First-principles data

compound  symmetry  functional  result
Ga4PAsSb2  Pmm2  r²SCAN  calculated lowest direct bandgap 0.572 eV
Au₃Rb₆ICl₂  C2/m, #12  r2SCAN+rVV10  nearest-neighbour bond length d(Rb–Cl) 3.28 Å; nearest-neighbour bond length d(Rb–Au) 3.34 Å; nearest-neighbour bond length d(Rb–I) 3.51 Å
CuRbTe  P6̄m2, #187  HSE06  calculated band-gap energy 1.54 eV
Ga₉Ni₃Ca₂  C2/c, #15  r²SCAN  nearest-neighbour bond length d(Ni–Ga) 2.52 Å; nearest-neighbour bond length d(Ca–Ga) 2.97 Å